First-principles data

* orthorhombic Li₂O₂Pd (space group Immm): r²SCAN vibrational contribution to the entropy at 50 K 4.0 J/(mol K), vibrational contribution to the entropy at 100 K 17.0 J/(mol K), vibrational contribution to the entropy at 200 K 51.0 J/(mol K), vibrational contribution to the entropy at 298 K 84.0 J/(mol K), vibrational contribution to the entropy at 600 K 158.5 J/(mol K), vibrational contribution to the entropy at 1000 K 219.0 J/(mol K)
* HoAlO3 (space group Pnma): r²SCAN constant-volume heat capacity (Cv, 50 K) 11.0 J/(mol K), constant-volume heat capacity (Cv, 100 K) 29.5 J/(mol K), constant-volume heat capacity (Cv, 200 K) 67.0 J/(mol K), constant-volume heat capacity (Cv, 298 K) 90.0 J/(mol K), constant-volume heat capacity (Cv, 600 K) 114.0 J/(mol K), constant-volume heat capacity (Cv, 1000 K) 120.5 J/(mol K)
* PtSn2Nb2S10 (space group P-3m1): PBEsol+DMFT electronic heat capacity coefficient 15.21 mJ/(mol K²)
* monoclinic P₄W (space group C2/c): r²SCAN E_hull 0.0 meV/atom, cohesion energy 4.60 eV per atom, density of states at the Fermi level 0.08 per eV per atom, unrenormalized Sommerfeld coefficient γ0 0.95 mJ/(mol K²), crystallographic density Dx 6.28 g/cm^3, formation energy per atom including spin-orbit coupling -0.280 eV per atom
* trigonal CdMg₄Te₅ (space group P3m1): r2SCAN+rVV10, harmonic max. phonon freq. (r2SCAN) 289 cm^-1, S_vib(298 K, r2SCAN) 402 J/(mol K), r2SCAN most negative phonon frequency (0 if no imaginary modes) 0 cm^-1, tellurium phonon band centre ωav (r2SCAN) 95 cm^-1, average force constant of the Te atoms from the r2SCAN meta-GGA 94 N/m
* MgVPd14 (space group P4/mmm): r²SCAN E_hull 20 meV/atom, cohesion energy 4.19 eV per atom, density of states at the Fermi level 1.09 per eV per atom, unrenormalized Sommerfeld coefficient γ0 41.3 mJ/(mol K²), crystallographic density Dx 10.94 g/cm^3
* orthorhombic NiSi₂Y₂Zn (space group Pmm2), pressurized to 2.5 GPa: PBEsol+DMFT electronic heat capacity coefficient 8.718 mJ/(mol K²)
* orthorhombic Ga₃Rh (space group Cmcm): r²SCAN E_hull 0.0 meV/atom, cohesion energy 3.94 eV per atom, density of states at the Fermi level 0.30 per eV per atom, unrenormalized Sommerfeld coefficient γ0 2.88 mJ/(mol K²), crystallographic density Dx 8.33 g/cm^3
* tetragonal Sc₃Te₄ (space group I4/mmm): r2SCAN, quasi-harmonic to first order, at constant pressure, with the electrons' part, if any r2SCAN-calculated heat capacity Cp at 300 K 172.9 J/(mol K)
* rhombohedral N₂TiY (space group R3̄m): PBEsol+DMFT electronic heat capacity coefficient 3.264 mJ/(mol K²)
* trigonal BrI₇Sc₃ (space group P3m1): r2SCAN+rVV10 E_hull 15 meV/atom, cohesion energy 3.66 eV per atom, density of states at the Fermi level 0.38 per eV per atom, unrenormalized Sommerfeld coefficient γ0 9.9 mJ/(mol K²), crystallographic density Dx 4.71 g/cm^3, formation energy per atom including spin-orbit coupling -1.435 eV per atom
* tetragonal NbNi₂ (space group I4/mmm): GGA-PBEsol lowest Γ-point phonon frequency excluding acoustic modes (imaginary reported as negative) 190.6 cm^-1, average linear thermal expansion coefficient at 300 K 8.727 10⁻⁶/K, CTE perpendicular to c at 300 K 8.181 10⁻⁶/K, linear thermal expansion coefficient parallel to the c axis at 300 K 9.818 10⁻⁶/K, average Grüneisen parameter at 300 K 1.861, Cp at 300 K 72.57 J/(mol K)
* VNi2 (space group Cmcm): r²SCAN E_hull 50 meV/atom, cohesion energy 4.84 eV per atom, density of states at the Fermi level 0.82 per eV per atom, unrenormalized Sommerfeld coefficient γ0 5.79 mJ/(mol K²), crystallographic density Dx 8.29 g/cm^3
* hexagonal AlC₂Cr₂Ti (space group P6₃/mmc), -2% uniaxial strain parallel to [0001]: PBEsol+DMFT electronic heat capacity coefficient 17.130 mJ/(mol K²)
* orthorhombic MoTaTe₄ (space group Pmn2₁): r2SCAN+rVV10, harmonic, at constant volume Cv (r2SCAN, harmonic, T = 298 K) 143.4 J/(mol K)
* tetragonal Pd₃Sb₄Sr₂Zn (space group P4̄m2): r²SCAN E_hull 22 meV/atom, cohesion energy 3.51 eV per atom, density of states at the Fermi level 0.32 per eV per atom, unrenormalized Sommerfeld coefficient γ0 7.6 mJ/(mol K²), crystallographic density Dx 7.34 g/cm^3, formation energy per atom including spin-orbit coupling -0.755 eV per atom
* monoclinic O₆P₂Sn (space group Cc): r²SCAN constant-volume heat capacity (Cv, 50 K) 36.9 J/(mol K), constant-volume heat capacity (Cv, 100 K) 70.2 J/(mol K), constant-volume heat capacity (Cv, 200 K) 116.1 J/(mol K), constant-volume heat capacity (Cv, 298 K) 145.8 J/(mol K), constant-volume heat capacity (Cv, 600 K) 191.7 J/(mol K), constant-volume heat capacity (Cv, 1000 K) 210.6 J/(mol K)
* MgSnO3 (space group R3c): r2SCAN, harmonic, at constant volume Cv (r2SCAN, harmonic, T = 298 K) 92.5 J/(mol K)
* hexagonal O₉Sc₂Se₃ (space group P6₃/m): r²SCAN constant-volume heat capacity (Cv, 50 K) 55 J/(mol K), constant-volume heat capacity (Cv, 100 K) 122 J/(mol K), constant-volume heat capacity (Cv, 200 K) 214 J/(mol K), constant-volume heat capacity (Cv, 298 K) 263 J/(mol K), constant-volume heat capacity (Cv, 600 K) 321 J/(mol K), constant-volume heat capacity (Cv, 1000 K) 337 J/(mol K)
* CoS (space group C2/m): r2SCAN+rVV10 E_hull 145 meV/atom, cohesion energy 4.38 eV per atom, density of states at the Fermi level 0.46 per eV per atom, unrenormalized Sommerfeld coefficient γ0 2.14 mJ/(mol K²), crystallographic density Dx 4.56 g/cm^3 [lab value: CoS (P63/mmc): cohesive energy 805 kJ/mol (heats of formation); CoS (amorphous): density 5.45 g/cm³]
* rhombohedral AlBiO₃ (space group R3c): GGA-PBEsol average linear thermal expansion coefficient at 300 K 6.509 10⁻⁶/K, average Grüneisen parameter at 300 K 0.931, Cp at 300 K 96.50 J/(mol K), S_298.15 100.55 J/(mol K)
* CsCl-type CsI, pressurized to 2 GPa: r²SCAN average linear thermal expansion coefficient at 300 K 25.42 10⁻⁶/K, average Grüneisen parameter at 300 K 1.764, Cp at 300 K 51.48 J/(mol K), S_298.15 112.20 J/(mol K) [lab value: CsI (B2, Pm-3m) at ambient pressure: standard entropy 123.1 J/(mol K) (298.15 K); CsI (CsCl structure, Pm-3m) at ambient pressure: Grüneisen parameter 2.01 (high-temperature limit); CsI (CsCl type, Pm-3m) at ambient pressure: linear thermal expansion coefficient 48 10⁻⁶/K (single crystal), heat capacity 52.8 J/(mol K)]
* hexagonal In₃La₃Pd₂ (space group P6̄2m): r²SCAN E_hull 50 meV/atom, cohesion energy 4.18 eV per atom, density of states at the Fermi level 0.71 per eV per atom, unrenormalized Sommerfeld coefficient γ0 13.44 mJ/(mol K²), crystallographic density Dx 7.61 g/cm^3
* rhombohedral Ce₂CuIr₃ (space group R3̄m): r²SCAN E_hull 13 meV/atom, cohesion energy 6.22 eV per atom, density of states at the Fermi level 1.08 per eV per atom, unrenormalized Sommerfeld coefficient γ0 15.24 mJ/(mol K²), crystallographic density Dx 14.5 g/cm^3, formation energy per atom including spin-orbit coupling -0.693 eV per atom